At the r2SCAN meta-GGA level, Zr10ReSb5 (I422) shows a M_tot of 0.00 μB per formula unit. At the r2SCAN meta-GGA level, Mg2SiO4 (P-3m1) shows a M_tot of 0.00 μB per formula unit. According to r2SCAN meta-GGA, SrCa3O4 (C2/m) has a M_tot of 0.00 μB per formula unit. According to r2SCAN+rVV10, Ge30Sb7 (P2/m) has a M_tot of 0.00 μB per formula unit. According to r2SCAN meta-GGA, Co2RhSi2 (P4/mbm) has a M_tot of 0.00 μB per formula unit. At the DFT (PBEsol) level, CdGa2SnAs4 (I-42m) shows a M_tot of 0.00 μB per formula unit. According to r2SCAN meta-GGA, Sr2Ga2Te5 (R-3m) has a M_tot of 0.00 μB per formula unit. At the r2SCAN meta-GGA level, Ti3NbAl2C2 (P3m1) shows a M_tot of 0.00 μB per formula unit. At the r2SCAN meta-GGA level, TiNi6Ge6 (P6/mmm) (remark: another spin order may be lower) shows a M_tot of 1.24 μB per formula unit. At the r2SCAN+rVV10 level, Rb4Sc3PaSe8 (R-3m) shows a M_tot of 1.8 μB per formula unit. At the r2SCAN meta-GGA level, LaB3C3 (Pm-3n) shows a M_tot of 0.00 μB per formula unit. According to r2SCAN+rVV10, HgMoTe2 (P-6m2) has a M_tot of 0.00 μB per formula unit. According to r2SCAN meta-GGA, Li9Ca2AlNF13 (I4mm) has a M_tot of 0.00 μB per formula unit. At the r2SCAN meta-GGA level, Rb2NpO4 (I4/mmm) shows a M_tot of 0.00 μB per formula unit. At the r2SCAN+rVV10 level, Ba2Bi2OSe4 (P2_12_12_1) shows a M_tot of 0.00 μB per formula unit. At the r2SCAN+rVV10 level, Sb2TeS5 (Pmmn) shows a M_tot of 0.00 μB per formula unit. According to DFT (PBEsol), Hf3Sb (I-4) has a M_tot of 0.00 μB per formula unit. At the r2SCAN meta-GGA level, CoS2 (Pnnm) shows a M_tot of 1.00 μB per formula unit. At the r2SCAN meta-GGA level, CuMgO2 (Cmmm) shows a M_tot of 0.00 μB per formula unit. According to DFT (PBEsol), HfMoO4 (P4/mmm) (remark: not the ground state) has a M_tot of 2.00 μB per formula unit. At the r2SCAN meta-GGA level, La2PI (R-3m) shows a M_tot of 0.00 μB per formula unit. According to r2SCAN+U, Cs8Fe2O7 (P2_1/c) has a M_tot of 0.00 μB per formula unit. At the r2SCAN+U+rVV10 level, CuNiCr2O8 (C2/m) (remark: the magnetic order is undecided) shows a M_tot of 0.00 μB per formula unit. According to r2SCAN+rVV10, Tl2CaTe2 (R-3m) has a M_tot of 0.00 μB per formula unit.